DFT results

BaAg2Br8 in I422 by r2SCAN meta-GGA (remark: doubtful: it relaxed to a cell whose proportions differ from the given one's by over 8%) → lowest optical-branch frequency at the BZ center (negative for an imaginary mode) 30.55 cm^-1
K3BiSe4 in Cmmm by r2SCAN meta-GGA → lowest optical-branch frequency at the BZ center (negative for an imaginary mode) 36.60 cm^-1
AuAg2 in C2/m, (001)-plane biaxial strain: -1.5% by r2SCAN meta-GGA → lowest optical-branch frequency at the BZ center (negative for an imaginary mode) 46.42 cm^-1
cubic BaF2, (110)-plane biaxial strain: -0.8% by PET-OMat-S (machine-learned potential) → lowest optical-branch frequency at the BZ center (negative for an imaginary mode) 171.7 cm^-1, mean phonon thermal conductivity κ_ph at a temperature of 300 K 5.656 W/mK, average κ_L at 300 K (isotopically pure) 5.667 W/mK; vs expt.: unstrained BaF2 (fluorite, Fm-3m): thermal conductivity 12 W/(m K) (300 K)
YNi4Ge in Cmmm by MACE-MPA-0 (machine-learned potential) → lowest optical-branch frequency at the BZ center (negative for an imaginary mode) 94.95 cm^-1
ZrPtIn in P-62m by SOGGA → lowest optical-branch frequency at the BZ center (negative for an imaginary mode) 74.08 cm^-1
Te4Sb3AsBr4 in Cm by HSE06+D3(BJ) → lowest optical-branch frequency at the BZ center (negative for an imaginary mode) 36.96 cm^-1
CsK2Rb2F5 in C2/m, -2% axial strain in the [001] direction by r2SCAN meta-GGA → lowest optical-branch frequency at the BZ center (negative for an imaginary mode) 50.06 cm^-1, average electronic part of the relative permittivity 2.072, isotropically averaged refractive index n(λ → ∞) 1.439
ZrMoSe3Te in P3m1 by rVV10 → lowest optical-branch frequency at the BZ center (negative for an imaginary mode) 17.96 cm^-1
HfZrO4 in Pmmn, under +1.5% shear between [010] and [100] by r2SCAN meta-GGA → lowest optical-branch frequency at the BZ center (negative for an imaginary mode) 29.51 cm^-1
Ti4CdAg in P4/mmm by GGA-PBEsol → lowest optical-branch frequency at the BZ center (negative for an imaginary mode) 70.60 cm^-1, ab-plane electron-phonon resistivity at 300 K 50.63 micro-ohm cm, 300 K lattice-scattering resistivity along c 34.60 micro-ohm cm, electron-phonon coupling strength λ 0.411, electron mean free path at 300 K 4.838 nm
orthorhombic AgCNS by r2SCAN meta-GGA → lowest optical-branch frequency at the BZ center (negative for an imaginary mode) 12.94 cm^-1, average electronic part of the relative permittivity 3.677, isotropically averaged refractive index n(λ → ∞) 1.918
Ga2AlB2Sb5 in Cm by GGA-PBEsol → lowest optical-branch frequency at the BZ center (negative for an imaginary mode) 41.54 cm^-1
KTlI2 in R3m, +1.5% uniaxial strain along [11-20] by SG4 → lowest optical-branch frequency at the BZ center (negative for an imaginary mode) 39.50 cm^-1, average electronic part of the relative permittivity 4.043, isotropically averaged refractive index n(λ → ∞) 2.011
TaCr2N in Cmmm by GGA-PBEsol → lowest optical-branch frequency at the BZ center (negative for an imaginary mode) 152.5 cm^-1
Au2Ag7Ga2 in C2/m by PET-MAD-S 1.6 (machine-learned potential) → lowest optical-branch frequency at the BZ center (negative for an imaginary mode) 35.62 cm^-1
Cs2SrZn2Se3S in Cm by PET-OMat-S (machine-learned potential) → lowest optical-branch frequency at the BZ center (negative for an imaginary mode) 39.04 cm^-1
SrAg2S2 in I41/amd, +2% [110] uniaxial strain, lateral dimensions fixed by HSE06 hybrid DFT → lowest optical-branch frequency at the BZ center (negative for an imaginary mode) 23.27 cm^-1
PdNi4 in I4/mmm by GGA-PBEsol → lowest optical-branch frequency at the BZ center (negative for an imaginary mode) 113.2 cm^-1
Cs2TiF4Cl2 in C2/m, under 2 GPa by PET-OMat-S (machine-learned potential) → lowest optical-branch frequency at the BZ center (negative for an imaginary mode) 36.17 cm^-1
Sn3SiO8 in Cmmm by r2SCAN meta-GGA → lowest optical-branch frequency at the BZ center (negative for an imaginary mode) 132.2 cm^-1, mean phonon thermal conductivity κ_ph at a temperature of 300 K 26.27 W/mK, average κ_L at 300 K (isotopically pure) 27.34 W/mK
Zr2NiGe in P21/m by HSE06 hybrid DFT → lowest optical-branch frequency at the BZ center (negative for an imaginary mode) 94.12 cm^-1
K2CaIBr3 in Cm by r2SCAN meta-GGA → lowest optical-branch frequency at the BZ center (negative for an imaginary mode) 41.45 cm^-1, average electronic part of the relative permittivity 2.887, isotropically averaged refractive index n(λ → ∞) 1.699
Cu2CdSnSTe3 in Cm, at 2 GPa by GGA-PBEsol → lowest optical-branch frequency at the BZ center (negative for an imaginary mode) 39.85 cm^-1